According to r2SCAN+rVV10 and r2SCAN, CuPSe4 (C2/c) has a Fröhlich electron-phonon coupling parameter for holes of 0.686, a polaron binding energy E$_{p}$ (holes) of 16 meV and an average longitudinal optical (LO) phonon energy of 22 meV.